HfPd3 in #166; r2SCAN; optical absorption per unit volume of a small spherical particle in water between 400 and 700 nm 7.6 μm²/μm³; optical absorption per unit volume of a small spherical particle in water between 700 and 1350 nm 2.8 μm²/μm³
Y4Pd3Pt in #25; r2SCAN; optical absorption per unit volume of a small spherical particle in water between 400 and 700 nm 21 μm²/μm³; optical absorption per unit volume of a small spherical particle in water between 700 and 1350 nm 7.2 μm²/μm³
ZrAgZn11 in C2/m; r2SCAN; optical absorption per unit volume of a small spherical particle in water between 400 and 700 nm 9.8 μm²/μm³; optical absorption per unit volume of a small spherical particle in water between 700 and 1350 nm 4.6 μm²/μm³
TiCoIrIn in #216; r2SCAN; optical absorption per unit volume of a small spherical particle in water between 400 and 700 nm 7.8 μm²/μm³; optical absorption per unit volume of a small spherical particle in water between 700 and 1350 nm 3.9 μm²/μm³
SrPdPt2 in R-3m; r2SCAN; optical absorption per unit volume of a small spherical particle in water between 400 and 700 nm 19 μm²/μm³; optical absorption per unit volume of a small spherical particle in water between 700 and 1350 nm 4.4 μm²/μm³
Pd3CuTe in #11; r2SCAN; optical absorption per unit volume of a small spherical particle in water between 400 and 700 nm 19 μm²/μm³; optical absorption per unit volume of a small spherical particle in water between 700 and 1350 nm 5.1 μm²/μm³
Sr2Ag3 in #71; r2SCAN; optical absorption per unit volume of a small spherical particle in water between 400 and 700 nm 40 μm²/μm³; optical absorption per unit volume of a small spherical particle in water between 700 and 1350 nm 6.4 μm²/μm³
Y2Ni4InGe3 in P-4m2; r2SCAN; optical absorption per unit volume of a small spherical particle in water between 400 and 700 nm 22 μm²/μm³; optical absorption per unit volume of a small spherical particle in water between 700 and 1350 nm 7.6 μm²/μm³
CeIr3 in #166; r2SCAN; optical absorption per unit volume of a small spherical particle in water between 400 and 700 nm 11 μm²/μm³; optical absorption per unit volume of a small spherical particle in water between 700 and 1350 nm 2.7 μm²/μm³
Mn5C2 in #15; r2SCAN; optical absorption per unit volume of a small spherical particle in water between 400 and 700 nm 14 μm²/μm³; optical absorption per unit volume of a small spherical particle in water between 700 and 1350 nm 4.3 μm²/μm³
anticotunnite magnesium silicide; r2SCAN; optical absorption per unit volume of a small spherical particle in water between 400 and 700 nm 6.2 μm²/μm³; optical absorption per unit volume of a small spherical particle in water between 700 and 1350 nm 1.4 μm²/μm³
Hf11Ga10 in #139; r2SCAN; optical absorption per unit volume of a small spherical particle in water between 400 and 700 nm 15 μm²/μm³; optical absorption per unit volume of a small spherical particle in water between 700 and 1350 nm 4.2 μm²/μm³